First-principles data

1. Sc2InGaO6 (P-3m1): DFT-PBEsol cell volume 121.8 Å³, number of formula units Z 1
2. Sr2Zn5Ga (Cmcm, #63): DFT (r2SCAN) cell volume (32 atoms) 689.0 Å³
3. Mn2BiS (R-3m, #166): hybrid DFT (HSE06) cell volume (hexagonal axes) 258.6 Å³, number of formula units Z 3, volume per atom 21.55 Å³
4. LiMgAlF6 (P312, #149): hybrid DFT (HSE06) cell volume 89.01 Å³, number of formula units Z 1
5. RuAg2SOF4 (Cm, #8): r2SCAN+rVV10 cell volume 255.7 Å³, number of atoms in the cell 18
6. Cr8FeSi3 (P42/mmc, #131): DFT (r2SCAN) cell volume (Z = 2) 270.2 Å³
7. Cu3AlGa2Te6 (P31m, #157): rev-vdW-DF2 cell volume (12 atoms) 344.3 Å³
8. LiTi(CN2)2 (Pbcn): DFT (r2SCAN) cell volume 339.5 Å³, number of atoms in the cell 32, volume per atom 10.61 Å³